DFT results

Calculations on monoclinic Ca2MgRuO6 (C2/m) with HSE06 yield a calculated smallest valence-to-conduction band separation at the same k-point of 0.89 eV.

Calculations on rhombohedral Ti2Fe3P2 (R3m) with PBEsol+U yield a minimum optical phonon frequency ω_min at the Γ point (imaginary modes negative) of 201.2 cm-1.

With r2SCAN with the gap of HSE06, with independent particles, we obtain for MgS (F-43m) an imaginary refractive index k of the film at 365 nm of 0.00 and a real part of the film's complex refractive index at 365 nm of 2.14.

Calculations on amorphous Ge11Se81Te8 with r2SCAN+rVV10 (remark: a learned potential made the glass) yield a c_v (harmonic, 100 K) of 0.218 kJ/(kg K), a c_v (harmonic, 150 K) of 0.255 kJ/(kg K), a c_v (harmonic, 200 K) of 0.274 kJ/(kg K), a c_v (harmonic, 250 K) of 0.284 kJ/(kg K), a c_v (harmonic, 300 K) of 0.289 kJ/(kg K) and a c_v (harmonic, 400 K) of 0.295 kJ/(kg K).

Calculations on rhombohedral ZnPdF6 (R-3) with r²SCAN yield a Bader partial charge averaged over Zn sites of 1.59 e, a Bader partial charge averaged over Pd sites of 1.93 e and a Bader partial charge averaged over F sites of -0.59 e.

Calculations on monoclinic MnFe3PdNi (Pm) with HSE12 yield a D(E) averaged from about 0.4 eV below to about 0.4 eV above E_F of 0.237 states/eV per atom, a degree of spin polarisation around E_F of -23.91 % and a highest spin moment of any atom of 3.865 Bohr magnetons.

With r2SCAN+rVV10 with HSE06 band edges, we obtain for P42/mnm TaO2(101) on P-3c1 Mg4Nb2O9(0001), fit 2 (remark: this method failed a lab check: a barrier's change between two metals on one substrate) an E_c − E_F at the interface of 0.379 eV and an E_F − E_v at the interface of 4.87 eV.

With r2SCAN+rVV10, we obtain for trigonal ordered Cs1.5K0.5ZnBr4 (P-3m1) a mean Cs Bader volume of 42.2 Å^3, a mean K Bader volume of 19.4 Å^3, a mean Zn Bader volume of 13.6 Å^3 and a mean Br Bader volume of 44.1 Å^3.

Calculations on monoclinic FeIn3Ti2O10 (P2_1) with r2SCAN+U yield a second-order elastic constant C46 of -1.9 GPa.

Calculations on Hf5Co6Al (Immm) with r²SCAN yield a Hf–Co nearest-neighbor distance of 2.64 angstrom and a Co–Al nearest-neighbor distance of 2.71 angstrom.

With the Bethe-Salpeter equation for an X-ray absorption spectrum (on r2SCAN's bands), we obtain for orthorhombic AcTaO4 (Cmc2_1) (remark: at one of O's 4 sites) a BSE absorption cross-section at the first O K-edge peak of 2.24 Mb.

Calculations on Ti2V2C3 (C2/m) with r²SCAN (remark: metallic, and in good metals electrons carry most of the heat) yield an electronic thermal conductivity κ_e at 300 K estimated using the Wiedemann-Franz law of 38 W m⁻¹ K⁻¹, a Pugh's ductility index (B/G) of 1.62, a v_l of 8.80 km/s, a transverse speed of sound of 5.13 km/s, an average speed of sound of 5.69 km/s, a Debye temperature T_D of 766 K and a minimum lattice thermal conductivity of 2.2 W m⁻¹ K⁻¹.